DFT results

| crystal | symmetry | system | theory | remark | energy with respect to the ferromagnetically initialized state [meV per Ni atom] |
|---|---|---|---|---|---|
| Ni-Au compound Ni3Au4 | I4/mmm | without spin polarization | DFT (r2SCAN) | doubtful: it includes the strain energy of another functional's geometry | 43.05 |